hexagonal WAlB4 [No. 191] by HSE12s => unit cell volume (6 atoms) 51.17 Å³
GeS [R3m] by rev-vdW-DF2 => cell volume V (hexagonal axes, Z = 3) 123.2 Å³
rhombohedral BAsO3 [No. 146] by r²SCAN+rVV10 => volume of the unit cell (hexagonal axes) 199.8 Å³, number of atoms in the cell 15
monoclinic Na2CaNpTe4 [No. 10] by r²SCAN+rVV10 => unit-cell volume 254.7 Å³, number of formula units Z 1
hcp La by DFT-r2SCAN => volume of the unit cell (2 atoms) 76.02 Å³
tetragonal CsPbIBr2 [No. 123] by DFT-PBEsol => volume of the unit cell (5 atoms) 217.9 Å³, volume per atom 43.58 Å³
monoclinic GdGaAl2O6 [No. 8] by DFT-PBEsol => cell volume V 231.7 Å³, number of formula units Z 2
hexagonal CePdBi [No. 194] by DFT (LDA) => cell volume (Z = 2) 141.8 Å³
orthorhombic NaTa3O6 [No. 71] by r²SCANh => cell volume 470.0 Å³, number of atoms in the cell 40
Sr3Sc2O7 [I4/mmm] by SCAN+rVV10 => cell volume V 345.8 Å³, number of formula units Z 2, volume per atom 14.41 Å³
2H-SiC [P63mc] by MEAM (force field) => volume of the unit cell (Z = 2) 41.40 Å³
tetragonal SrGaSn3 [No. 107] by PET-OMAD-S (machine-learned potential) (remark: doubtful: this method may have relaxed the cell to another structure than the given one) => unit cell volume 279.1 Å³, number of formula units Z 2, volume per atom 27.91 Å³